- GaPoI (#58): r²SCAN+rVV10 formation enthalpy -0.40 eV per atom
- rutile CrO2 (P42/mnm): r²SCAN+U formation enthalpy -2.08 eV per atom [lab value: formation enthalpy = -2.066 eV/atom (298 K)]
- Pd8Au2P (#71): DFT (r2SCAN) formation enthalpy -0.21 eV per atom
- SrNiAgGa (#160): hybrid DFT (HSE06) formation enthalpy -0.25 eV per atom
- C4H4CuN2O4Re (#14): r²SCAN+rVV10 formation enthalpy -0.53 eV per atom
- GeVTe3 (#148): DFT (LDA) (remark: doubtful: it includes the strain energy of another functional's geometry) formation enthalpy -0.12 eV per atom
- W4C3 (#65): SCAN+rVV10 formation enthalpy 0.16 eV per atom
- Rb3KZn2F9 (P-3m1): DFT (r2SCAN) formation enthalpy -2.68 eV per atom
- CdNiO3 (#148): r²SCAN+U+rVV10 formation enthalpy -0.95 eV per atom
- La2YMgN (#123): r²SCAN+rVV10 formation enthalpy -0.76 eV per atom
- Ti3CrC (#10): DFT (r2SCAN) formation enthalpy -0.38 eV per atom
- SiC (#136): DFT (r2SCAN) formation enthalpy -0.21 eV per atom [lab value: SiC (β, cubic, F-43m): formation enthalpy = -65.3 kJ/mol, or -0.338 eV/atom (298 K)]
- Cu3In2Sb (#38): DFT (LDA) (remark: doubtful: it includes the strain energy of another functional's geometry) formation enthalpy 0.17 eV per atom
- rammelsbergite (NiAs2) (#58): DFT (r2SCAN) formation enthalpy -0.29 eV per atom
- La2Pt (#36): DFT (r2SCAN) formation enthalpy -0.88 eV per atom
- CaZrIrO6 (P-31c): DFT (r2SCAN) formation enthalpy -2.27 eV per atom